When ecandrewsite (ZnTiO3) (gap: HSE06, wavelength: 589, thickness: 500) is calculated with r2SCAN with independent particles and HSE06's gap, at 589 nm, the refractive index at 589 nm, if that lies below the direct gap is 2.255 and the birefringence at 589 nm, if that lies below the direct gap is 0.160.